Simulation summary

Calculations on a 2D sheet of SnSb₂Se₂Te₂ [R3m] (2-layer slab) with PBE+D3(BJ) yield a cleavage energy of 0.5 J/m².